Q: What does r2SCAN+rVV10 give for cubic sodium bismuthide?
A: The magnetic moment is 0.00 μB per formula unit.

Q: What does r2SCAN+rVV10 give for rhombohedral Sc1 Te2 Tl1 (space group R-3m)?
A: The magnetic moment per formula unit is 0.00 μB.

Task: estimate the PBEsol+SOC result for tetragonal Cl6 Cs2 Cu1 Mn1 (space group I4/mmm).
Answer: magnetic moment 4.00 μB/formula unit

Task: estimate the DFT (r2SCAN) result for tetragonal Al2 As2 K1 Ni4 (space group I4/mmm).
Answer: magnetic moment 0.00 μB/formula unit

Q: What does DFT (r2SCAN) give for Sr2Pt2Al (space group Immm)?
A: The net magnetic moment is 0.00 μB/formula unit.

Task: estimate the DFT (r2SCAN) result for KRh2B2 (space group I4/mmm).
Answer: magnetic moment 0.00 μB/formula unit

Task: estimate the DFT (r2SCAN) result for La2Tm3Ru2 (space group C2/c) (remark: 4f moments left out).
Answer: net magnetic moment 0.00 μB/formula unit

Q: What does r2SCAN+U give for orthorhombic Fe1 O8 Pu1 Y2 (space group Cmmm)?
A: The net magnetic moment is 0.00 μB/formula unit.